Calculated properties

RaOs$_2$O$_6$ (Cmcm) by r²SCAN → total magnetic moment 0.00 μB/formula unit